compound	symmetry	method	remark	result	experiment
defect chalcopyrite ZnGa<sub>2</sub>Te<sub>4</sub>	-	PET-OMAD-S (machine-learned potential)	-	mean linear thermal expansion coefficient at 300 K 9.845 10⁻⁶/K; mean Grüneisen parameter at 300 K 0.717; heat capacity at constant pressure at 300 K 169.47 J/(mol K); entropy at 298.15 K 296.73 J/(mol K)	ZnGa2Te4 (phase not stated): heat capacity 174.8 J/(mol K) (300 K, smoothed values)
tetragonal Cu<sub>12</sub>Al<sub>3</sub>Si	P4/mmm, #123	r2SCAN	-	energy above hull 16 meV/atom; cohesive energy 4.04 eV/atom; states at Fermi level 0.28 per eV per atom; unenhanced Sommerfeld coefficient 10.6 mJ/(mol K²); density 7.57 g/cm³	-
orthorhombic BaMg<sub>4</sub>Cu	Pmma, #51	r2SCAN	-	energy above hull 34 meV/atom; cohesive energy 2.19 eV/atom; states at Fermi level 0.65 per eV per atom; unenhanced Sommerfeld coefficient 9.18 mJ/(mol K²); density 3.13 g/cm³	-
glassy Si<sub>0.5</sub>Al<sub>0.25</sub>Ti<sub>0.25</sub>O<sub>1.875</sub>	-	r²SCAN+rVV10	a learned potential made the glass	vibrational entropy at 300 K 1.82 k_B per atom; zero-point energy 94.1 meV/atom	-
tetragonal In<sub>4</sub>PAsN<sub>2</sub>	P-42m, #111	PBEsol	-	lowest optical phonon at the zone centre (negative if imaginary) 66.90 cm⁻¹; mean linear thermal expansion coefficient at 300 K 4.407 10⁻⁶/K; mean Grüneisen parameter at 300 K 0.647; heat capacity at constant pressure at 300 K 176.24 J/(mol K); entropy at 298.15 K 245.20 J/(mol K)	-
tetragonal CrPd<sub>9</sub>Cu<sub>2</sub>	P4/mmm, #123	r2SCAN	-	energy above hull 9 meV/atom; cohesive energy 4.11 eV/atom; states at Fermi level 1.23 per eV per atom; unenhanced Sommerfeld coefficient 34.8 mJ/(mol K²); density 10.97 g/cm³	-
hexagonal RuB	P6<sub>3</sub>/mmc, #194	r2SCAN	-	entropy at 298.15 K 34.90 J/(mol K)	-
Ba2MgSeO6	Fm-3m	r2SCAN	-	lowest optical phonon at the zone centre (negative if imaginary) 139.6 cm⁻¹; mean linear thermal expansion coefficient at 300 K 11.99 10⁻⁶/K; mean Grüneisen parameter at 300 K 1.821; heat capacity at constant pressure at 300 K 202.2 J/(mol K); entropy at 298.15 K 200.7 J/(mol K)	-
hexagonal La<sub>3</sub>HfBi<sub>5</sub>	P6<sub>3</sub>/mcm, #193	r²SCAN+rVV10	-	energy above hull 0.0 meV/atom; cohesive energy 4.56 eV/atom; states at Fermi level 0.34 per eV per atom; unenhanced Sommerfeld coefficient 7.11 mJ/(mol K²); density 10.04 g/cm³; formation energy with spin-orbit coupling -0.999 eV/atom	-
hexagonal Mg<sub>6</sub>FeGa<sub>2</sub>	P-62m, #189	r2SCAN	-	energy above hull 111 meV/atom; cohesive energy 2.29 eV/atom; states at Fermi level 0.39 per eV per atom; unenhanced Sommerfeld coefficient 8.19 mJ/(mol K²); density 3.32 g/cm³	-
Y5RhS4	I4/mmm	r2SCAN	-	energy above hull 38 meV/atom; cohesive energy 5.73 eV/atom; states at Fermi level 0.44 per eV per atom; unenhanced Sommerfeld coefficient 10.3 mJ/(mol K²); density 5.19 g/cm³	-
orthorhombic Cs<sub>3</sub>Pa<sub>2</sub>S<sub>7</sub>	Cmmm, #65	r²SCAN+rVV10	-	energy above hull 56 meV/atom; cohesive energy 4.81 eV/atom; states at Fermi level 0.45 per eV per atom; unenhanced Sommerfeld coefficient 12.6 mJ/(mol K²); density 4.88 g/cm³; formation energy with spin-orbit coupling -1.685 eV/atom	-